Simulation summary

Q: What does r²SCAN+D4 give for beta-CdUO4?
A: The conventional cell volume is 169.7 Å³ and the number of atoms in the cell is 12.

Task: estimate the DFT-r2SCAN result for SrAuAs (P63/mmc).
Answer: conventional cell volume 149.5 Å³ and number of atoms in the cell 6